DFT results

1. Ba4CuInS6 (P21/c): r2SCAN+rVV10 bulk modulus divided by modulus of rigidity 1.65, P-wave velocity VP 3.90 km/s, transverse elastic wave velocity vt 2.26 km/s, mean sound velocity vm 2.50 km/s, Debye temperature 247 K, minimum lattice thermal conductivity 0.51 W m-1 K-1
2. LaPd2Ge (Pnma): r²SCAN (remark: metallic, and in good metals electrons carry most of the heat) bulk modulus divided by modulus of rigidity 3.57, P-wave velocity VP 4.09 km/s, transverse elastic wave velocity vt 1.84 km/s, mean sound velocity vm 2.08 km/s, Debye temperature 229 K, minimum lattice thermal conductivity 0.59 W m-1 K-1
3. W2MoCoB3 (Cmcm): r²SCAN (remark: metallic, and in good metals electrons carry most of the heat) bulk modulus divided by modulus of rigidity 1.61, P-wave velocity VP 7.04 km/s, transverse elastic wave velocity vt 4.11 km/s, mean sound velocity vm 4.56 km/s, Debye temperature 626 K, minimum lattice thermal conductivity 1.8 W m-1 K-1
4. Y5Ga2Bi2 (Cmce): r2SCAN+rVV10 (remark: metallic, and in good metals electrons carry most of the heat) bulk modulus divided by modulus of rigidity 1.84, P-wave velocity VP 4.06 km/s, transverse elastic wave velocity vt 2.28 km/s, mean sound velocity vm 2.53 km/s, Debye temperature 251 K, minimum lattice thermal conductivity 0.53 W m-1 K-1
5. Sn3GeSe4 (Pm): r2SCAN+rVV10 bulk modulus divided by modulus of rigidity 1.51, P-wave velocity VP 3.10 km/s, transverse elastic wave velocity vt 1.84 km/s, mean sound velocity vm 2.04 km/s, Debye temperature 204 K, minimum lattice thermal conductivity 0.43 W m-1 K-1
6. YSc2Ag3 (P4/mmm): r²SCAN (remark: metallic, and in good metals electrons carry most of the heat) bulk modulus divided by modulus of rigidity 2.66, P-wave velocity VP 4.35 km/s, transverse elastic wave velocity vt 2.18 km/s, mean sound velocity vm 2.44 km/s, Debye temperature 263 K, minimum lattice thermal conductivity 0.63 W m-1 K-1
7. In2S (P31m): r2SCAN+rVV10 (remark: metallic, and in good metals electrons carry most of the heat) bulk modulus divided by modulus of rigidity 2.21, P-wave velocity VP 2.89 km/s, transverse elastic wave velocity vt 1.54 km/s, mean sound velocity vm 1.72 km/s, Debye temperature 175 K, minimum lattice thermal conductivity 0.39 W m-1 K-1
8. YMn2GeSi (I4mm): r²SCAN (remark: metallic, and in good metals electrons carry most of the heat) bulk modulus divided by modulus of rigidity 1.51, P-wave velocity VP 5.46 km/s, transverse elastic wave velocity vt 3.23 km/s, mean sound velocity vm 3.58 km/s, Debye temperature 411 K, minimum lattice thermal conductivity 0.99 W m-1 K-1
9. ScAsTe (Pnma): r²SCAN bulk modulus divided by modulus of rigidity 1.55, P-wave velocity VP 4.74 km/s, transverse elastic wave velocity vt 2.79 km/s, mean sound velocity vm 3.09 km/s, Debye temperature 326 K, minimum lattice thermal conductivity 0.72 W m-1 K-1
10. CoMn2(PO4)3 (P-1): r2SCAN+U bulk modulus divided by modulus of rigidity 2.49, P-wave velocity VP 7.92 km/s, transverse elastic wave velocity vt 4.05 km/s, mean sound velocity vm 4.54 km/s, Debye temperature 595 K, minimum lattice thermal conductivity 1.7 W m-1 K-1
11. MgCuAu4Zn2 (R-3m): r²SCAN (remark: metallic, and in good metals electrons carry most of the heat) bulk modulus divided by modulus of rigidity 5.19, P-wave velocity VP 3.46 km/s, transverse elastic wave velocity vt 1.36 km/s, mean sound velocity vm 1.54 km/s, Debye temperature 183 K, minimum lattice thermal conductivity 0.55 W m-1 K-1
12. Ca3HfRh4 (P4/mmm): r²SCAN (remark: metallic, and in good metals electrons carry most of the heat) bulk modulus divided by modulus of rigidity 2.29, P-wave velocity VP 4.37 km/s, transverse elastic wave velocity vt 2.29 km/s, mean sound velocity vm 2.57 km/s, Debye temperature 287 K, minimum lattice thermal conductivity 0.70 W m-1 K-1
13. CuNiRhS4 (Imma): r²SCAN bulk modulus divided by modulus of rigidity 2.52, P-wave velocity VP 5.85 km/s, transverse elastic wave velocity vt 2.98 km/s, mean sound velocity vm 3.34 km/s, Debye temperature 393 K, minimum lattice thermal conductivity 1.0 W m-1 K-1
14. Ca8CuIn2 (C2/m): r²SCAN (remark: metallic, and in good metals electrons carry most of the heat) bulk modulus divided by modulus of rigidity 1.73, P-wave velocity VP 4.03 km/s, transverse elastic wave velocity vt 2.31 km/s, mean sound velocity vm 2.56 km/s, Debye temperature 239 K, minimum lattice thermal conductivity 0.47 W m-1 K-1
15. Ag3In(AsO4)2 (C2/m): r²SCAN bulk modulus divided by modulus of rigidity 5.25, P-wave velocity VP 4.41 km/s, transverse elastic wave velocity vt 1.72 km/s, mean sound velocity vm 1.95 km/s, Debye temperature 244 K, minimum lattice thermal conductivity 0.77 W m-1 K-1
16. Na3LiWO5 (P-1): r²SCAN bulk modulus divided by modulus of rigidity 1.47, P-wave velocity VP 5.12 km/s, transverse elastic wave velocity vt 3.06 km/s, mean sound velocity vm 3.39 km/s, Debye temperature 449 K, minimum lattice thermal conductivity 1.2 W m-1 K-1
17. BaMg4Ag2 (P42/mnm): r²SCAN (remark: metallic, and in good metals electrons carry most of the heat) bulk modulus divided by modulus of rigidity 2.36, P-wave velocity VP 3.84 km/s, transverse elastic wave velocity vt 2.00 km/s, mean sound velocity vm 2.24 km/s, Debye temperature 228 K, minimum lattice thermal conductivity 0.51 W m-1 K-1
18. ZnMnP2O7 (P-1): r2SCAN+U bulk modulus divided by modulus of rigidity 2.56, P-wave velocity VP 7.01 km/s, transverse elastic wave velocity vt 3.55 km/s, mean sound velocity vm 3.98 km/s, Debye temperature 532 K, minimum lattice thermal conductivity 1.6 W m-1 K-1
19. AgSeS (P2/m): r²SCAN (remark: metallic, and in good metals electrons carry most of the heat) bulk modulus divided by modulus of rigidity 5.20, P-wave velocity VP 3.73 km/s, transverse elastic wave velocity vt 1.46 km/s, mean sound velocity vm 1.65 km/s, Debye temperature 173 K, minimum lattice thermal conductivity 0.46 W m-1 K-1
20. Zr5RuSb3 (P63/mcm): r²SCAN (remark: metallic, and in good metals electrons carry most of the heat) bulk modulus divided by modulus of rigidity 2.98, P-wave velocity VP 4.63 km/s, transverse elastic wave velocity vt 2.23 km/s, mean sound velocity vm 2.51 km/s, Debye temperature 269 K, minimum lattice thermal conductivity 0.66 W m-1 K-1
21. α-Mg2P2O7 (P21/c): r²SCAN bulk modulus divided by modulus of rigidity 1.75, P-wave velocity VP 8.23 km/s, transverse elastic wave velocity vt 4.68 km/s, mean sound velocity vm 5.20 km/s, Debye temperature 699 K, minimum lattice thermal conductivity 2.0 W m-1 K-1
22. CaZrV2O8 (I-4m2): r²SCAN bulk modulus divided by modulus of rigidity 2.60, P-wave velocity VP 7.48 km/s, transverse elastic wave velocity vt 3.78 km/s, mean sound velocity vm 4.23 km/s, Debye temperature 542 K, minimum lattice thermal conductivity 1.5 W m-1 K-1
23. Ti5AlSb2 (I4/mcm): r²SCAN (remark: metallic, and in good metals electrons carry most of the heat) bulk modulus divided by modulus of rigidity 1.74, P-wave velocity VP 6.10 km/s, transverse elastic wave velocity vt 3.48 km/s, mean sound velocity vm 3.87 km/s, Debye temperature 441 K, minimum lattice thermal conductivity 1.1 W m-1 K-1
24. V7Fe (I4/mmm): r²SCAN (remark: metallic, and in good metals electrons carry most of the heat) bulk modulus divided by modulus of rigidity 3.57, P-wave velocity VP 5.68 km/s, transverse elastic wave velocity vt 2.57 km/s, mean sound velocity vm 2.89 km/s, Debye temperature 368 K, minimum lattice thermal conductivity 1.1 W m-1 K-1